First-principles data

formula; symmetry; theory; low-frequency dielectric constant
Ag2B2Se3S; C2; DFT (r2SCAN); 10